Simulation summary

monoclinic GdYI₆ (space group C2) | r²SCAN+rVV10 | site-resolved magnetic moment (Gd): 7.01 Bohr magnetons
monoclinic LiBaPu₂Br₈ (space group P2/m) | r²SCAN+rVV10 | site-resolved magnetic moment (Pu): 5.19 Bohr magnetons